Computed values

PBE run on Si7C4Ge3 [R3m] finished: volume of the unit cell (hexagonal axes, 42 atoms) = 595.4 Å³
PBEsol run on NbW2 [P-3m1] finished: volume of the unit cell = 50.08 Å³, number of formula units Z = 1, volume per atom = 16.69 Å³
HISS run on AgMnO2 [C2/m] (remark: not the ground state) finished: volume of the unit cell (8 atoms) = 100.7 Å³
revTPSS run on rutile niobium dioxide finished: volume of the unit cell = 73.21 Å³, number of atoms in the cell = 6
PBEsol run on La3GeTe2 [P-3m1] finished: volume of the unit cell = 190.7 Å³, number of formula units Z = 1
PBEsol run on Ta3Al5 [Cmmm] finished: volume of the unit cell = 257.1 Å³, number of formula units Z = 2
r2SCAN run on KCuPtS3 [C2/m] finished: volume of the unit cell = 509.3 Å³, number of atoms in the cell = 24
PBEsol run on In5AuAlN7 [R3m] finished: volume of the unit cell (hexagonal axes, Z = 3) = 501.0 Å³
PBE run on ZrTi2 [P6/mmm] finished: volume of the unit cell (3 atoms) = 58.16 Å³
SCAN run on CuAu-ordered GaAlN2 [P-4m2] finished: volume of the unit cell = 43.38 Å³, number of formula units Z = 1
r2SCAN run on TiV2MoSi2 [Pm] finished: volume of the unit cell (Z = 1) = 83.18 Å³, volume per atom = 13.86 Å³
r2SCAN+rVV10 run on CoCrS2 [R3m] finished: volume of the unit cell (hexagonal axes) = 189.6 Å³, number of atoms in the cell = 12
HSE06 run on Ce15B8N25 [R-3c] finished: volume of the unit cell (hexagonal axes, Z = 6) = 3663 Å³
PET-OMAD-S (machine-learned potential) run on W4Nb [R-3m] finished: volume of the unit cell (hexagonal axes) = 240.4 Å³, number of formula units Z = 3
r2SCAN run on TaRh2 [Pnma] finished: volume of the unit cell = 181.3 Å³, number of formula units Z = 4, volume per atom = 15.11 Å³
r2SCAN run on W2IrCu [Fmmm] finished: volume of the unit cell = 229.9 Å³, number of formula units Z = 4, volume per atom = 14.37 Å³
SevenNet-0 (machine-learned potential) run on NbRu7 [P-6m2] finished: volume of the unit cell (8 atoms) = 115.9 Å³
SCAN+rVV10 run on Hf4S [Pm-3m] finished: volume of the unit cell = 106.1 Å³, number of formula units Z = 1, volume per atom = 21.21 Å³
r2SCAN run on NbMo [Cmmm] finished: volume of the unit cell = 66.64 Å³, number of formula units Z = 2
r2SCAN run on ThCo2Ge2 [I4/mmm] finished: volume of the unit cell (10 atoms) = 166.8 Å³
PBEsol run on CoPt4 [I4/mmm] finished: volume of the unit cell (10 atoms) = 141.9 Å³, volume per atom = 14.19 Å³
r2SCAN run on LaPt4Al3 [R-3m] finished: volume of the unit cell (hexagonal axes, 24 atoms) = 424.9 Å³
revPBE+D3 run on Cr3B4 [Immm] finished: volume of the unit cell (14 atoms) = 107.4 Å³
PBE run on Hf2ZrSe6 [P-3m1] finished: volume of the unit cell = 212.6 Å³, number of atoms in the cell = 9